r²SCAN run on Al2Ni6Y3 [Im-3m] finished: energy above hull = 0.0 meV/atom, cohesive energy = 4.84 eV/atom, states at Fermi level = 0.55 per eV per atom, unenhanced Sommerfeld coefficient = 14.2 mJ/(mol K²), density = 6.38 g/cm³
r²SCAN run on RuLa5Si2 [Pbam] finished: energy above hull = 0.0 meV/atom, cohesive energy = 5.01 eV/atom, states at Fermi level = 0.84 per eV per atom, unenhanced Sommerfeld coefficient = 15.92 mJ/(mol K²), density = 6.19 g/cm³
r²SCAN run on Al2Pd8Ge [C2/m] finished: energy above hull = 33 meV/atom, cohesive energy = 4.58 eV/atom, states at Fermi level = 0.40 per eV per atom, unenhanced Sommerfeld coefficient = 10.2 mJ/(mol K²), density = 9.93 g/cm³
r²SCAN run on Sc3SiN [Pm-3m] finished: energy above hull = 81 meV/atom, cohesive energy = 5.54 eV/atom, states at Fermi level = 0.54 per eV per atom, unenhanced Sommerfeld coefficient = 6.35 mJ/(mol K²), density = 3.62 g/cm³